compound	method	remark	result
P4/mmm TaRu(110) on P63/mmc Mg3BN3(10-12)	r2SCAN+rVV10 with HSE06 band edges	this method failed a lab check: a barrier's change between two metals on one substrate	barrier height ΦBn 0.414 eV; barrier height ΦBp 2.16 eV
palladium sulfide (001) [P4_2/m] covered by platinum(100) [Fm-3m]	r2SCAN+rVV10 with HSE06 band edges	this method failed a lab check: a barrier's change between two metals on one substrate	barrier height ΦBn -0.0813 eV; barrier height ΦBp 0.963 eV
Im-3m Fe(110) on P41212 SiO2(100)	r2SCAN+rVV10 with HSE06 band edges	this method failed a lab check: a barrier's change between two metals on one substrate	barrier height ΦBn 3.32 eV; barrier height ΦBp 4.24 eV
hafnium trialuminide/silicon(110) contact	r2SCAN with HSE06 band edges	this method failed its lab check	barrier height ΦBn 0.11 eV; barrier height ΦBp 1.01 eV
platinum diphosphide (100) [Pa-3] covered by LaRh(010) [Cmcm]	r2SCAN+rVV10 with HSE06 band edges	this method failed a lab check: a barrier's change between two metals on one substrate	barrier height ΦBn 1.14 eV; barrier height ΦBp 0.62 eV
lead fluoride (111)/iridium(001) interface	r2SCAN+rVV10 with HSE06 band edges	-	barrier height ΦBn 3.00 eV
Fm-3m TaN(100) on Pmc21 AlGaN2(010) [wurtzite (10-10)]	r2SCAN+rVV10 with HSE06 band edges	this method failed a lab check: a barrier's change between two metals on one substrate	barrier height ΦBn 1.79 eV; barrier height ΦBp 2.60 eV
silicon(111) [Fd-3m] covered by lanthanum hexaboride (111) [Pm-3m]	r2SCAN+rVV10 with HSE06 band edges	this method failed a lab check: a barrier's change between two metals on one substrate	barrier height ΦBn 0.50 eV; barrier height ΦBp 0.62 eV
aluminum phosphide (110) [F-43m] covered by yttrium dodecaboride (110) [Fm-3m]	r2SCAN+rVV10 with HSE06 band edges	this method failed a lab check: a barrier's change between two metals on one substrate	barrier height ΦBn 0.274 eV; barrier height ΦBp 1.99 eV
carbon(111) [Fd-3m] covered by tantalum nitride (100) [Fm-3m]	r2SCAN+rVV10 with HSE06 band edges	this method failed a lab check: a barrier's change between two metals on one substrate	barrier height ΦBn 4.78 eV; barrier height ΦBp 0.53 eV
Mn3GaC/silicon(001) contact	r2SCAN with HSE06 band edges	this method failed its lab check	barrier height ΦBn 0.31 eV; barrier height ΦBp 0.81 eV
silicon disulfide (010) [Ibam] covered by PrMg(100) [Pm-3m]	r2SCAN+rVV10 with HSE06 band edges	this method failed a lab check: a barrier's change between two metals on one substrate; 4f levels left out	barrier height ΦBn 2.09 eV; barrier height ΦBp 1.79 eV
triiron silicide/silicon(111) contact	r2SCAN with HSE06 band edges	this method failed its lab check	barrier height ΦBn 0.42 eV; barrier height ΦBp 0.70 eV
potassium chloride (100) [Fm-3m] covered by tantalum nitride (100) [Fm-3m]	r2SCAN+rVV10 with HSE06 band edges	this method failed a lab check: a barrier's change between two metals on one substrate	barrier height ΦBn 0.888 eV; barrier height ΦBp 5.71 eV
Sn on diamond(001)	r2SCAN with HSE06 band edges	this method failed its lab check	barrier height ΦBn 4.49 eV; barrier height ΦBp 0.80 eV
lanthanum scandate (100)/barium(110) interface	r2SCAN+rVV10 with HSE06 band edges	-	barrier height ΦBn 1.27 eV
CuZn/indium phosphide (001) contact	r2SCAN with HSE06 band edges	this method failed its lab check	barrier height ΦBn 0.40 eV; barrier height ΦBp 0.94 eV
P-62m Pd2Si(11-21) on Cmc21 Si2N2O(100)	r2SCAN+rVV10 with HSE06 band edges	this method failed a lab check: a barrier's change between two metals on one substrate	barrier height ΦBn 3.95 eV; barrier height ΦBp 2.70 eV
lead tetrafluoride (001) [I4/mmm] covered by tungsten mononitride (10-10) [P-6m2]	r2SCAN+rVV10 with HSE06 band edges	this method failed a lab check: a barrier's change between two metals on one substrate	barrier height ΦBn -0.04 eV; barrier height ΦBp 3.80 eV
cobalt sulfarsenide (010) [Pca2_1] covered by cobalt monogermanide (001) [C2/m]	r2SCAN+rVV10 with HSE06 band edges	this method failed a lab check: a barrier's change between two metals on one substrate	barrier height ΦBn 0.82 eV; barrier height ΦBp 0.97 eV
boron arsenide (110) [F-43m] covered by titanium hydride (101) [I4/mmm]	r2SCAN+rVV10 with HSE06 band edges	this method failed a lab check: a barrier's change between two metals on one substrate	barrier height ΦBn 1.20 eV; barrier height ΦBp 0.557 eV
hafnium monosilicide/silicon(001) contact, with W segregation	r2SCAN with HSE06 band edges	this method failed its lab check	barrier height ΦBn 0.44 eV; barrier height ΦBp 0.68 eV
titanium dioxide (112) [I4_1/amd] covered by copper monotelluride (001) [Pmmn]	r2SCAN+rVV10 with HSE06 band edges	this method failed a lab check: a barrier's change between two metals on one substrate	barrier height ΦBn 0.32 eV; barrier height ΦBp 3.27 eV
vanadium disilicide/AlGaN2(0001) contact	r2SCAN with HSE06 band edges	this method failed its lab check	barrier height ΦBn 1.35 eV; barrier height ΦBp 2.83 eV